Computed values

At the MACE-MPA-0 (machine-learned potential) level, In [I4/mmm] (remark: doubtful) shows a volume of the conventional unit cell (2 atoms) of 54.42 Å³ and a volume per atom of 27.21 Å³.
At the r2SCAN level, triclinic NpP$_2$IO$_8$ [P$\bar{1}$] shows a volume of the conventional unit cell of 468.2 Å³ and a number of atoms in the cell of 24.
According to PBE, tetragonal zinc(II) oxide (ZnO) [P4$_2$/mmc] has a volume of the conventional unit cell (4 atoms) of 49.93 Å³ and a volume per atom of 12.48 Å³.
According to r2SCAN, scheelite-type yttrium vanadate has a volume of the conventional unit cell of 283.9 Å³ and a number of formula units Z of 4.
At the r2SCAN level, rhombohedral Ca$_2$HfTiO$_6$ [R3] shows a volume of the conventional unit cell (hexagonal axes) of 364.2 Å³ and a number of formula units Z of 3.
At the r2SCAN level, orthorhombic GaInAlN$_3$ [Imm2] shows a volume of the conventional unit cell (Z = 2) of 122.5 Å³.
At the r2SCAN level, Sc3IrRhCu [C2/m] shows a volume of the conventional unit cell (Z = 4) of 403.0 Å³.
According to PBEsol, rhombohedral Al$_7$P$_5$As$_2$ [R3m] has a volume of the conventional unit cell (hexagonal axes, 42 atoms) of 886.8 Å³.
According to PBE, orthorhombic Sn$_2$CO$_6$ [C222] has a volume of the conventional unit cell of 303.6 Å³ and a number of formula units Z of 2.
According to r2SCAN+rVV10, Ho3SnN [Pm-3m] has a volume of the conventional unit cell (5 atoms) of 105.9 Å³ and a volume per atom of 21.18 Å³.
At the r2SCAN level, hexagonal Na$_6$MnS$_4$ [P6$_3$mc] shows a volume of the conventional unit cell of 480.7 Å³ and a number of atoms in the cell of 22.
At the PET-OMat-S (machine-learned potential) level, rhombohedral Ca$_2$AuP [R3m] shows a volume of the conventional unit cell (hexagonal axes) of 329.4 Å³ and a number of atoms in the cell of 12.
At the MACE-MPA-0 (machine-learned potential) level, cubic CaNi$_2$Se$_4$ [Fd$\bar{3}$m] shows a volume of the conventional unit cell of 1268 Å³, a number of atoms in the cell of 56 and a volume per atom of 22.64 Å³.
At the r2SCAN+D3(BJ) level, CdZnS2 [Amm2] shows a volume of the conventional unit cell of 155.2 Å³, a number of atoms in the cell of 8 and a volume per atom of 19.39 Å³.
At the PET-OMat-S (machine-learned potential) level, tetragonal KLi$_2$SbS$_4$ [I$\bar{4}$2m] shows a volume of the conventional unit cell (Z = 2) of 396.2 Å³.
At the r2SCAN+rVV10 level, orthorhombic Ba$_2$ZrOSe$_3$ [Immm] shows a volume of the conventional unit cell of 372.4 Å³ and a number of atoms in the cell of 14.
According to r2SCAN, BaLaY3Si3O13 [P-1] has a volume of the conventional unit cell (42 atoms) of 554.4 Å³.
According to r2SCAN+rVV10, tetragonal ZrTi$_2$Ga$_5$ [I4/mmm] has a volume of the conventional unit cell of 257.0 Å³, a number of formula units Z of 2 and a volume per atom of 16.06 Å³.
At the PBEsol level, cubic MgBeHg$_6$S$_8$ [F$\bar{4}$3m] shows a volume of the conventional unit cell of 1497 Å³, a number of atoms in the cell of 64 and a volume per atom of 23.39 Å³.
According to r2SCAN, rhombohedral Sc$_2$NTe [R$\bar{3}$m] has a volume of the conventional unit cell (hexagonal axes, 12 atoms) of 208.0 Å³.
According to PBE, CsCl-type iron monoaluminide has a volume of the conventional unit cell (2 atoms) of 23.76 Å³.
At the LAK level, monoclinic Pb$_5$S$_2$Se$_3$ [C2/m] shows a volume of the conventional unit cell of 605.6 Å³, a number of formula units Z of 2 and a volume per atom of 30.28 Å³.
At the r2SCAN level, Sn4ZnTe5 [I4/mmm] shows a volume of the conventional unit cell of 616.3 Å³ and a number of formula units Z of 2.
According to PET-OMat-S (machine-learned potential), hexagonal Hf$_6$NiSb$_2$ [P$\bar{6}$2m] has a volume of the conventional unit cell (Z = 1) of 187.0 Å³ and a volume per atom of 20.78 Å³.
According to r2SCAN+rVV10, monoclinic C$_4$H$_9$FeN$_2$O$_2$S [C2/m] has a volume of the conventional unit cell (76 atoms) of 753.2 Å³.
According to PET-OMAD-S (machine-learned potential), cubic Cu$_3$Pt [Pm$\bar{3}$m] has a volume of the conventional unit cell (Z = 1) of 49.28 Å³.
At the r2SCAN+rVV10 level, hexagonal PdScTe$_3$ [P6$_3$/mmc] shows a volume of the conventional unit cell of 539.0 Å³, a number of formula units Z of 4 and a volume per atom of 26.95 Å³.
At the PET-OMat-S (machine-learned potential) level, orthorhombic ordered KNa$_{0.5}$Li$_{1.5}$NiO$_2$ [C222] shows a volume of the conventional unit cell of 341.6 Å³ and a number of atoms in the cell of 24.
According to LDA, tetragonal platinum dialuminide (PtAl$_2$) [I4/mcm] has a volume of the conventional unit cell (Z = 4) of 189.5 Å³ and a volume per atom of 15.79 Å³.
At the r2SCAN level, orthorhombic SrScCl$_5$ [P2$_1$2$_1$2$_1$] shows a volume of the conventional unit cell (Z = 4) of 750.7 Å³.
At the r2SCAN+rVV10 level, rhombohedral Sr$_2$HgO$_3$ [R$\bar{3}$m] shows a volume of the conventional unit cell (hexagonal axes, 18 atoms) of 336.2 Å³.
According to r2SCAN, orthorhombic GdCo$_2$In [Pmma] has a volume of the conventional unit cell (Z = 2) of 147.4 Å³.